Simulation summary

CaCu5-type LaCo5 by DFT-PBEsol => conventional cell volume 82.50 Å³, number of formula units Z 1, volume per atom 13.75 Å³
Ca2BiI (calcium bismuth iodide) (Fd-3m) by r²SCAN+rVV10 => cell volume 2250 Å³, number of formula units Z 16, volume per atom 35.15 Å³
intermetallic Pt3Co3Ni4 (P3m1) by EAM (force field) => cell volume V (10 atoms) 121.6 Å³
BeSiP2 (P-4m2) by DFT-PBE => unit cell volume (4 atoms) 67.20 Å³
intermetallic Fe2CoAl (Immm) by DFT-r2SCAN => cell volume V 94.96 Å³, number of formula units Z 2
TlIn3H4S4 (P1) by HSE06+D3(BJ) => unit cell volume (12 atoms) 258.3 Å³, volume per atom 21.52 Å³
intermetallic PdAg2Cu3Sn6 (P3m1) by PET-OMAD-S (machine-learned potential) => unit cell volume 238.0 Å³, number of formula units Z 1
Y4AuZn (P4/mmm) by DFT-PBEsol => unit cell volume 152.4 Å³, number of atoms in the cell 6
Tl4As3Bi (P-43m) by DFT-r2SCAN => unit-cell volume (Z = 1) 266.1 Å³, volume per atom 33.26 Å³
InAlO3 (indium aluminum oxide) (R3c) by revPBE => cell volume V (hexagonal axes, Z = 6) 323.0 Å³
SrNiCuAu (Pm) by DFT (LDA) => cell volume V 157.2 Å³, number of atoms in the cell 8
ordered Si0.5Ge0.5C (Cm) by PET-OMat-S (machine-learned potential) => volume of the conventional unit cell (48 atoms) 542.8 Å³, volume per atom 11.31 Å³
Ni2HfZrS6 (nickel hafnium zirconium sulfide) (Fdd2) by r²SCAN+rVV10 => unit cell volume 1518 Å³, number of formula units Z 8, volume per atom 18.98 Å³
MgZn7Pd2O10 (magnesium zinc palladium oxide) (P-4m2) by DFT-r2SCAN => volume of the conventional unit cell 239.4 Å³, number of formula units Z 1
Ca3SeTe2 (P-3m1) by DFT (LDA) => unit cell volume 167.7 Å³, number of atoms in the cell 6, volume per atom 27.95 Å³
intermetallic MnGa2Al6 (P-62m) by DFT-r2SCAN => unit cell volume (Z = 1) 138.5 Å³, volume per atom 15.39 Å³
SrTiF5 (strontium titanium fluoride) (C2/c) by r²SCAN+D3(BJ) => conventional cell volume 458.7 Å³, number of formula units Z 4
HfPtS4 (hafnium platinum sulfide) (P2/m) by PBE+D3(BJ) => volume of the unit cell (Z = 1) 119.1 Å³
FeIn2Se3S (P1) by r²SCAN+rVV10 => unit cell volume (Z = 1) 183.4 Å³, volume per atom 26.20 Å³
Cs4Ag2AsSb (Amm2) by PET-OMat-S (machine-learned potential) => volume of the unit cell (16 atoms) 663.1 Å³, volume per atom 41.45 Å³
intermetallic BaAg5 (F-43m) by DFT-r2SCAN => unit cell volume (Z = 4) 526.6 Å³, volume per atom 21.94 Å³
intermetallic Mg2In (Pmmn) by mBEEF => unit cell volume (6 atoms) 135.1 Å³, volume per atom 22.51 Å³
Ba2TiMnSe6 (barium titanium manganese selenide) (P-3m1) by DFT-PBEsol (remark: not the ground state) => unit cell volume (10 atoms) 241.7 Å³
Li3BO3 (R3c) by DFT-r2SCAN => cell volume (hexagonal axes) 351.1 Å³, number of formula units Z 6, volume per atom 8.360 Å³
CuAu-ordered AlInAs2 by DFT-PBE => volume of the conventional unit cell 105.9 Å³, number of formula units Z 1
Li8V9O12(AsO4)7 (Pm) by r²SCAN+U => unit cell volume 773.1 Å³, number of formula units Z 1
Cs2NaIrF6 (cesium sodium iridium fluoride) (R-3m) by r²SCAN+rVV10 => conventional cell volume (hexagonal axes, Z = 6) 1018 Å³
VSi3C4 (P3m1) by DFT-r2SCAN => conventional cell volume (Z = 1) 85.27 Å³
Cs3Al2H5 (cesium aluminum hydride) (Amm2) by DFT-HSE06 => conventional cell volume 544.2 Å³, number of atoms in the cell 20
Ni8MnRh15O32 (P1) by r²SCAN+U => volume of the unit cell (56 atoms) 614.3 Å³
Ba2MgCdAs4 (barium magnesium cadmium arsenide) (I-4m2) by DFT-PBEsol => unit-cell volume (16 atoms) 417.5 Å³, volume per atom 26.09 Å³
Cr5Te8 (chromium telluride) (C2/m) by MACE-MPA-0 (machine-learned potential) (remark: doubtful: it relaxed to a cell whose proportions differ from the given one's by over 8%) => volume of the unit cell (Z = 2) 670.9 Å³